We ran r²SCAN on Zr3CuS (Cmcm) and found that its unit cell volume (Z = 4) is 384.2 Å³ and its volume per atom is 19.21 Å³.
We ran r²SCAN on Cd4Se3S (P-43m) and found that its unit cell volume is 224.1 Å³, its number of atoms in the cell is 8 and its volume per atom is 28.01 Å³.